{"compound": "Al₈ZrSc₃", "space_group": "R3m", "system": "(10-11) slab, Al-terminated, with Sc, 3 Al and Zr beneath", "method": "r²SCAN", "work function [eV]": 3.97}
{"compound": "Sn₂Zr₅C₃", "space_group": "R-3m", "system": "(0001) slab, Sn-terminated, with Zr and C beneath", "method": "r²SCAN", "work function [eV]": 5.15}
{"compound": "Zn₄Pd₄La₃", "space_group": "Immm", "system": "(001) slab, Pd-terminated, with 2 Zn beneath", "method": "r²SCAN", "work function [eV]": 3.79}
{"compound": "Al₄Tb", "space_group": "Imma", "system": "(011) slab, Al-terminated, with Tb beneath", "method": "r²SCAN", "work function [eV]": 3.82}
{"compound": "FeCrSb₄", "space_group": "P2/m", "system": "(110) slab, film 8.3 angstroms in thickness", "method": "GGA-PBEsol", "work function [eV]": 4.54}
{"compound": "Zr₄SrSe₈", "space_group": "R-3m", "system": "(0001) slab, terminated by 4 Se, with 4 Zr beneath", "method": "r2SCAN+rVV10", "work function [eV]": 5.03}
{"compound": "SnMn₃", "space_group": "Pm-3m", "system": "(110) slab", "method": "r²SCAN", "work function [eV]": 3.87}
{"compound": "rhombohedral molybdenum diboride", "system": "(10-14) slab", "method": "r²SCAN", "work function [eV]": 4.76}
{"compound": "NiFeTi₂Sb₂", "space_group": "R3m", "system": "(10-11) slab, Fe-terminated, with Ti beneath", "method": "r²SCAN", "work function [eV]": 3.48}
{"compound": "BiLa₄Te₇", "space_group": "P-42m", "system": "(001) slab", "method": "r2SCAN+rVV10", "work function [eV]": 4.67}
{"compound": "Ga₂ZnMg₅", "space_group": "I4/mcm", "system": "(001) slab", "method": "r²SCAN", "work function [eV]": 3.73}
{"compound": "Zn2Cr7Se3S6", "space_group": "P-31m", "system": "(10-10) surface", "method": "r²SCAN", "work function [eV]": 4.47}
{"compound": "NbTa₂P₃", "system": "(10-10)-oriented slab, thickness ≈ 10 Å, indexed as {11-20} in the underlying hexagonal cell", "method": "GGA-PBEsol", "work function [eV]": 4.17}
{"compound": "SrInSn", "space_group": "P63/mmc", "system": "(0001) surface, ending in half a plane of Sr over Sn", "method": "r²SCAN", "work function [eV]": 1.96}
{"compound": "CeNi4Si", "space_group": "Cmmm", "system": "(001) surface, ending in Ni2Si over CeNi2", "method": "r²SCAN", "work function [eV]": 4.93}
{"compound": "Ca2Ir2O7", "space_group": "Fd-3m", "system": "(100) surface, ending in 2 O (out of 5 O) over O", "method": "r²SCAN", "work function [eV]": 4.82}
{"compound": "Y2Pd6B", "space_group": "P4/mmm", "system": "(112) surface", "method": "r²SCAN", "work function [eV]": 4.26}
{"compound": "V₂S", "space_group": "P4/nmm", "system": "freestanding sheet, thickness of 2 layers", "method": "r2SCAN+D3(BJ)", "work function [eV]": 4.35}
{"compound": "GaW₃Si₅", "space_group": "C2", "system": "(201) slab", "method": "r²SCAN", "work function [eV]": 4.52}
{"compound": "InSr₅Ge₂", "space_group": "I4/mcm", "system": "(001) slab, terminated by 2 Sr, with SrGe₂ beneath", "method": "r²SCAN", "work function [eV]": 3.05}
{"compound": "Ni₃Co₈Fe", "space_group": "P-31m", "system": "(10-10) slab, film 11.1 angstroms in thickness", "method": "r²SCAN", "work function [eV]": 4.48}
{"compound": "Cu₃Ti₂", "space_group": "I4/mmm", "system": "(101) slab, terminated by half a plane of Cu, with Cu and Cu beneath", "method": "r²SCAN", "work function [eV]": 4.26}
{"compound": "PdPtCo₂", "space_group": "P4/mmm", "system": "(110) slab, film 9.3 angstroms in thickness", "method": "GGA-PBEsol", "work function [eV]": 5.04}
{"compound": "NiMo₂", "space_group": "I4/mcm", "system": "(101) slab, film 7.4 angstroms in thickness", "method": "r²SCAN", "work function [eV]": 4.56}